| compound | space group | system | method | remark | formation energy [eV per atom] | experimental value |
|---|---|---|---|---|---|---|
| Ta2Be3Sb | P63/mmc | - | r²SCAN | - | -0.09 | - |
| tetragonal F4 Pd1 Sr1 | I4/mcm | - | r²SCAN | - | -2.84 | - |
| HfZrC2 | R-3m | - | r²SCAN | - | -1.10 | - |
| orthorhombic Li1 O6 Y1 Zr2 | Pmc2_1 | - | r²SCAN | - | -3.55 | - |
| tetragonal Cu2 O2 Zn1 | P4_12_12 | - | r²SCAN | - | -0.90 | - |
| hexagonal indium(I) iodide (InI) | P6_3/mmc | - | PBEsol | - | -0.53 | InI (Cmcm): formation enthalpy = -116 kJ/mol (298 K) |
| monoclinic Cs1 K3 O6 Pb2 | Pm | - | LDA | doubtful: it includes the strain energy of another functional's geometry | -1.51 | - |
| rhombohedral Ag7 O4 | R-3m | - | r²SCAN | - | -0.06 | - |
| hexagonal Hf1 N2 Ta1 | P-6m2 | - | r²SCAN | - | -1.53 | - |
| orthorhombic Co1 Sc1 Si3 | Cmmm | - | PBE | - | -0.61 | - |
| C11b rhenium disilicide | - | - | PBE | - | -0.18 | formation enthalpy = -90.4 kJ/mol (tetragonal, 298 K, uncertainty 31.4 kJ/mol) |
| tetragonal Au1 La1 Si1 | I4_1md | - | r²SCAN | - | -0.92 | - |
| hexagonal B1 Cr3 P2 V3 | P-62m | spin polarisation off | r²SCAN | - | -0.62 | - |
| rhombohedral Al1 O6 Sc3 | R3 | - | MACE-MPA-0 (machine-learned potential) | - | -3.51 | - |
| hexagonal Cd1 Pt1 Sr1 | P-62m | - | LDA | - | -0.68 | - |
| hexagonal Ga2 La1 Rh3 | P6/mmm | - | r²SCAN | - | -0.87 | - |
| orthorhombic Ag1 Ga1 Mn2 S4 | Pmn2_1 | - | r²SCAN | - | -0.88 | - |
| monoclinic O7 Se2 Tl4 | Cm | - | r²SCAN+rVV10 | - | -0.92 | - |
| Pd2AuCuSn | P3m1 | - | PBE | doubtful: it includes the strain energy of another functional's geometry | -0.08 | - |
| h-magnesium oxide | - | - | r²SCAN+rVV10 | - | -2.98 | MgO (periclase, Fm-3m): formation enthalpy = -601.7 kJ/mol (298 K, coarse crystals) |
| orthorhombic yttrium orthoaluminate (YAlO3) | Imma | - | r²SCAN | - | -3.61 | YAlO3 (perovskite, Pnma): formation enthalpy = -1813.4 kJ/mol (298 K) |
| Pt2Be | Cmcm | - | PBEsol | - | -0.49 | - |
| rhombohedral Bi1 Tb1 Te3 | R3m | - | r²SCAN+rVV10 | - | -0.95 | - |
| monoclinic Be2 Cs1 Na1 O3 | Cm | - | r²SCAN+rVV10 | - | -2.30 | - |